r2SCAN+rVV10 gives AcRbGeSe4 (P21/m, no. 11) an EFG V_zz (Ge) of -2.47 ×10²¹ V/m², a η of the EFG at Ge of 0.93, a modulus of the germanium nuclear quadrupole coupling e²Qq/h of 11.7 MHz and a highest NQR transition frequency for Ge of 1.81 MHz.